Simulation summary

Formula  Symmetry  System  Functional  Remark  Result  lab value
dilithium tungstate-IV  C2/c  -  DFT (r2SCAN)  -  F$_{vib}$ including zero-point energy at 50 K 73 meV atom⁻¹; F$_{vib}$ including zero-point energy at 100 K 72 meV atom⁻¹; F$_{vib}$ including zero-point energy at 200 K 64 meV atom⁻¹; F$_{vib}$ including zero-point energy at 298 K 49 meV atom⁻¹; F$_{vib}$ including zero-point energy at 600 K -31 meV atom⁻¹; F$_{vib}$ including zero-point energy at 1000 K -191 meV atom⁻¹  -
Y5Ir2  C2/c  -  DFT (r2SCAN)  -  elastic stiffness constant C$_{11}$ 93.4 GPa; elastic stiffness constant C$_{12}$ 52.7 GPa; elastic stiffness constant C$_{13}$ 55.4 GPa; elastic stiffness constant C$_{22}$ 102 GPa; elastic stiffness constant C$_{23}$ 60.8 GPa; elastic stiffness constant C$_{33}$ 109 GPa  -
ScOs$_3$B$_4$  Cmcm  -  DFT (r2SCAN)  -  incompressibility 307 GPa  -
ditantalum silicide (Ta$_2$Si)  I4/mcm  -  DFT (r2SCAN)  -  elastic shear modulus 124 GPa; E-modulus 315 GPa; Poisson's ratio σ 0.27; crystallographic density D$_x$ 13.5 g cm⁻³; bulk modulus of elasticity 229 GPa; elastic anisotropy index Aᵁ 0.18  density = 13.5 g/cm³ (C16, calculated from lattice constants)
Ag2Hg2Te3O12  P21/c  -  DFT (r2SCAN)  -  dE_g/dP -16.9 meV/GPa; theoretical V(dE_g/dV) 1.10 eV; theoretical volume deformation potential of the minimum direct band gap 1.10 eV; bulk modulus of elasticity 65.1 GPa  -
Th2AmO6  P-3m1  -  r2SCAN shifted to the HSE06 gap  -  theoretical E$_{onset}$ − E$_g$ 0.45 eV; direct absorption onset at α = 10 μm⁻¹ 3.69 eV; absorption coefficient at 589 nm from direct transitions 0.00 per μm; limiting efficiency of a 0.5-micrometre-thick solar cell based on the direct absorption spectrum 5.5 %  -
P4/nmm TmOI(001) on Pnma YCuS2(101)  -  -  r2SCAN+rVV10  -  work of separation per unit area 0.31 J/m²; smallest cross-interface atomic separation 2.91 Å; interface dipole (ID) -0.90 eV  -
hafnium zirconate (HfZrO$_4$)  Pmn2$_1$  ε_[100] = +3%, uniaxial  DFT (PBEsol)  -  energy relative to the unstrained structure 7.076 meV atom⁻¹; longitudinal stress in uniaxial tension (+) or compression (−) 7.500 GPa  -
CsYCdBr$_6$(11$\bar{2}$0)  P312  3.6 Å thick  hybrid DFT (HSE06)  -  average nearest-neighbor distance 2.712 Å; distance between the top and bottom atomic planes of the slab 3.674 Å; shortest interatomic contact 2.521 Å  -
SrRh$_4$Ga$_6$  P$\bar{6}$m2  -  DFT (r2SCAN)  -  4d-projected local density of states at the Fermi level per eV per strontium atom 0.38; 4d-projected local density of states at the Fermi level per eV per rhodium atom 0.50; 4s-projected local density of states at the Fermi level per eV per gallium atom 0.065; 4p-projected local density of states at the Fermi level per eV per gallium atom 0.34  -
RbLiPa$_2$S$_5$  I4/mcm  -  DFT (r2SCAN)  -  size of the spin moment per protactinium atom with spin-orbit interaction included 0.73 Bohr magnetons; net spin magnetic moment including spin–orbit interaction 1.86 μB per formula unit  -
Y$_3$RhO$_7$  C222$_1$  -  hybrid DFT (HSE06)  -  net magnetic moment μ 0.2 μB per atom  -
Au$_2$CdGeS$_3$Se  Cm  -  DFT (PBEsol)  -  mean atomic volume 23 Å3/atom  -
γ-Si3N4  Fd-3m  interstitial N  r2SCAN with HSE06 band edges  further charges may be stable  (+/3+) charge transition level above the VBM 1.46 eV; (+/3+) charge transition level below the CBM 3.29 eV; (0/+) charge transition level above the VBM 1.92 eV; (0/+) charge transition level below the CBM 2.83 eV; (-/0) charge transition level above the VBM 2.61 eV; (-/0) charge transition level below the CBM 2.14 eV  -
La2Co2Al2C  C2/m  -  DFT (r2SCAN)  -  distance between the nearest cobalt and carbon atoms 1.76 Å; distance between the nearest cobalt and aluminum atoms 2.40 Å; distance between the nearest lanthanum and carbon atoms 2.77 Å  -
BaCeV2O8  P-3m1  -  hybrid DFT (HSE06)  -  theoretical smallest direct band-gap energy E$_g$,dir 3.68 eV; theoretical SOC-corrected band gap 3.60 eV  -
orthorhombic silicon(IV) sulfide  -  -  evGW0 from r2SCAN  -  minimum vertical QP gap in eigenvalue-only self-consistent GW with fixed W (evGW0) 5.41 eV  -
SrPt$_2$Al$_2$  I4/mmm  -  DFT (r2SCAN)  -  ⟨V$_{Bader}$⟩(Sr) 17.7 Å³; ⟨V$_{Bader}$⟩(Pt) 33.5 Å³; ⟨V$_{Bader}$⟩(Al) 7.2 Å³  -
plutonium(III) iodide (PuI$_3$)  Cmcm  -  r2SCAN+rVV10  -  net magnetic moment μ 1.2 μB per atom  -
C$_{32}$H$_{30}$Cu$_2$N$_6$O$_6$  P$\bar{1}$  -  hybrid DFT (HSE06)  -  largest sphere-integrated Cu moment magnitude 0.70 Bohr magnetons  -
amorphous 84.4SiO$_2$·15.6B$_2$O$_3$  -  -  DFT (r2SCAN)  a learned potential made the glass  zero-frequency dielectric constant 3.624  -
Cs$_2$PdBrCl$_5$  I4mm  -  r2SCAN+rVV10  -  theoretical smallest direct band-gap energy E$_g$,dir 1.27 eV  -
Sb$_4$SSe$_3$Te$_2$  R3m  -  rev-vdW-DF2  doubtful: the gap is so narrow that the bands may be inverted  hole effective mass (harmonic mean over directions) 0.550 mₑ  -
TlVHCl$_6$  P1  -  r2SCAN+U+rVV10  -  distance between the nearest hydrogen and chlorine atoms 1.32 Å; distance between the nearest vanadium and chlorine atoms 2.17 Å; distance between the nearest thallium and chlorine atoms 3.10 Å  -